Computed values

Mn₅VTa₄ (P4/mmm, #123), (101)-oriented surface, 8.8 Å thick film
functional: HSE06 hybrid DFT
remark: doubtful: it includes the strain energy of another functional's geometry
surface energy σ: 3.92 J/m^2

P63mc CdS(11-20) on F-43m LiZnN(100)
functional: r2SCAN+rVV10 with HSE06 band edges
Ev(film) - Ev(substrate): -1.42 eV
Ec(film) - Ec(substrate): -1.13 eV

Ga₄B₆O₁₅ (R3, #146), absolute temperature 600 K
functional: r2SCAN meta-GGA
lattice thermal conductivity along the a axis: 2.6 W/mK
κL,b: 2.6 W/mK
κL,c: 5.7 W/mK

Rh₄Hf₃Sc (Pmmm, #47)
functional: r2SCAN meta-GGA
mean atoms-in-molecules (AIM) charge on Sc: 1.58 e
mean atoms-in-molecules (AIM) charge on Hf: 1.62 e
mean atoms-in-molecules (AIM) charge on Rh: -1.61 e

monolayer SnS on Re(0001)
functional: r2SCAN+rVV10
remark: the sheet didn't stay whole
rigid work of separation: 3.35 J/m^2
interfacial spacing: 2.57 Å
contact work function: 5.11 eV
sheet-induced vacuum level shift: -0.384 eV

Ru2Pt3 (R-3m)
functional: r2SCAN meta-GGA
mean atoms-in-molecules (AIM) charge on Ru: 0.17 e
mean atoms-in-molecules (AIM) charge on Pt: -0.11 e

LaAs₂ (I4₁/amd, #141)
functional: r2SCAN meta-GGA
ε2 at 3 eV excluding the intraband (Drude) term: 12
ε2 at 5 eV excluding the intraband (Drude) term: 9.4

Zn₂CaAs₂ (P3̄m1, #164), vacant Ca site
functional: r2SCAN with HSE06 band edges
acceptor ionization energy (1-/0): 0.01 eV
(1-/0) acceptor level below the conduction band: 1.27 eV
(2-/1-) double acceptor level above the valence band: 0.06 eV
(2-/1-) double acceptor level below the conduction band: 1.22 eV

Ca₇Ge₃N₂ (Cmmm, #65)
functional: r2SCAN, with independent particles
film extinction coefficient at 193 nm: 1.55
film RI at 193 nm: 0.94

Cs₂N₂Br (C2/m, #12)
functional: r2SCAN+rVV10
formation energy from the elements: -0.97 eV atom⁻¹

SrB₂S₄ (R3̄, #148), (0001)-plane biaxial strain: +1%
functional: DFT (PBEsol)
calculated smallest direct gap: 2.743 eV

Ga₂InP₂As (Cm, #8)
functional: PET-OMAD-S (machine-learned potential)
lowest zone-center optical phonon frequency (negative if imaginary): 65.50 cm⁻¹
Tr(κL)/3 at 300 K: 23.59 W/mK
average κL at 300 K (isotopically pure): 23.90 W/mK